Computed values

Calculations on Bi$_{13}$O$_{20}$ [I23] with DFT (r2SCAN) yield an E$_{form}$ of -1.25 eV per atom.

With DFT (r2SCAN), we obtain for silver sulfite (Ag$_{2}$SO$_{3}$) [P2$_{1}$/c] a stiffness matrix element C$_{44}$ of 18.1 GPa, a stiffness matrix element C$_{55}$ of 11.2 GPa, a stiffness matrix element C$_{66}$ of 14.5 GPa, a stiffness matrix element C$_{15}$ of -7.6 GPa, a stiffness matrix element C$_{25}$ of -3.6 GPa and a stiffness matrix element C$_{35}$ of 0.2 GPa.